| Crystal | Symmetry | Method | Refractive indices for light polarised (across c) | Refractive indices for light polarised (along c) |
|---|---|---|---|---|
| W2MoS6 | P3m1 | DFT (r2SCAN) | 3.646 | 2.208 |